{"formula": "Hf2Mn17", "sg": "P1, No. 1", "xc": "r2SCAN meta-GGA", "conventional cell volume [Å³]": 278.7, "number of atoms in the cell": 19}
{"formula": "ScAl3", "sg": "P63/mmc, No. 194", "xc": "r2SCAN meta-GGA", "conventional cell volume (8 atoms) [Å³]": 137.4}
{"formula": "Ca2ZrTiO6", "sg": "C2/m, No. 12", "xc": "rigid-ion Morse (force field)", "conventional cell volume [Å³]": 244.6, "number of formula units Z": 2}
{"formula": "Sn2Ge3Se2Te3", "sg": "Imm2", "xc": "HSE06 hybrid DFT", "conventional cell volume [Å³]": 558.1, "number of atoms in the cell": 20, "volume per atom [Å³]": 27.91}
{"formula": "Ag3Cd2In3Se8", "sg": "P-4", "xc": "r2SCAN+rVV10", "conventional cell volume [Å³]": 444.6, "number of atoms in the cell": 16, "volume per atom [Å³]": 27.79}
{"formula": "Ac4Ir2S", "sg": "R-3m, No. 166", "xc": "r2SCAN+rVV10", "conventional cell volume (hexagonal axes, Z = 3) [Å³]": 684.2}
{"formula": "RuAsTe", "sg": "P21, No. 4", "xc": "r2SCAN meta-GGA", "conventional cell volume [Å³]": 239.2, "number of atoms in the cell": 12}
{"formula": "LiBa3GaP2H2S", "sg": "Pmm2, No. 25", "xc": "r2SCAN meta-GGA", "conventional cell volume (Z = 1) [Å³]": 219.6}
{"formula": "MoN", "sg": "P-6m2", "xc": "GGA-PBEsol", "conventional cell volume [Å³]": 58.80, "number of atoms in the cell": 6}
{"formula": "Ti3C", "sg": "Cmmm, No. 65", "xc": "GGA-PBEsol", "conventional cell volume [Å³]": 113.1, "number of atoms in the cell": 8, "volume per atom [Å³]": 14.13}
{"formula": "Cu2HgGeTe3S", "sg": "Cm", "xc": "r2SCAN meta-GGA", "conventional cell volume (16 atoms) [Å³]": 420.9, "volume per atom [Å³]": 26.31}
{"formula": "CrSi", "sg": "P21/c, No. 14", "xc": "r2SCAN meta-GGA", "conventional cell volume [Å³]": 93.61, "number of atoms in the cell": 8, "volume per atom [Å³]": 11.70}
{"formula": "ZrTiNb2S8", "sg": "C2/m, No. 12", "xc": "r2SCAN meta-GGA", "conventional cell volume (24 atoms) [Å³]": 506.4}
{"formula": "Pb5SnZnSe7", "sg": "R3m", "xc": "MACE-MPA-0 (machine-learned potential)", "conventional cell volume (hexagonal axes, 42 atoms) [Å³]": 1192, "volume per atom [Å³]": 28.39}
{"formula": "RhAl3", "sg": "Pm-3m", "xc": "DFT-LDA", "conventional cell volume [Å³]": 55.68, "number of formula units Z": 1}
{"formula": "GaAl2N3", "sg": "P3m1, No. 156", "xc": "SCAN", "conventional cell volume (6 atoms) [Å³]": 64.27, "volume per atom [Å³]": 10.71}